Calculated properties

| formula | space group | case | theory | remark | result |
|---|---|---|---|---|---|
| Mg4S2SeTe | Cm, No. 8 | - | r²SCAN+D4+SOC | - | mean atomic volume 25.8 Å3/atom |
| NbTcN | P4/nmm, No. 129 | - | anisotropic Eliashberg theory in PBEsol | - | superconducting critical temperature T_c (anisotropic Migdal–Eliashberg) 4.8 K |
| Fm-3m YH2(110) on Pmc21 InGaN2(100) [wurtzite (11-20)] | - | - | r²SCAN+rVV10 | this method failed a lab check: work of separation | separation work 1.57 J m-2 |
| K2P2S6 | Immm, No. 71 | - | r²SCAN+rVV10 and r²SCAN | - | position of the strongest infrared absorption band 542 cm-1; absolute infrared intensity of the most intense band 1166 km/mol; total integrated IR intensity 2952 km/mol; highest polar LO phonon frequency 698 cm-1 |
| Sr2CuZn3Ge4 | P-4m2, No. 115 | - | r²SCAN | - | principal EFG component V_zz at the Sr site 1.76 ×10²¹ V/m²; Sr quadrupolar asymmetry parameter η_Q 0.67; magnitude of e²qQ/h at the Sr site 13.0 MHz; Sr NQR frequency ν_NQR (highest line) 2.08 MHz; principal EFG component V_zz at the Cu site -0.71 ×10²¹ V/m²; Cu quadrupolar asymmetry parameter η_Q 0.00 |
| Sn3TeSe8 | - | free-standing 2D crystal | LDA | - | CBM depth below vacuum 5.32 eV |
| V2MoMn | Pmma | - | GGA-PBEsol | - | bulk modulus 249 GPa |
| VTeS2 | P2/m, No. 10 | - | HSE | - | calculated band gap 0.00 eV |